Computed values

Al<sub>0.9375</sub>Ga<sub>0.0625</sub>P<sub>0.375</sub>Sb<sub>0.625</sub>/InP, (001) orientation, at the in-plane lattice constant of InP by HSE06 + spin-orbit coupling → hole barrier from the first layer into the second 0.518 eV, calculated first layer's gap 1.375 eV, calculated second layer's gap 1.384 eV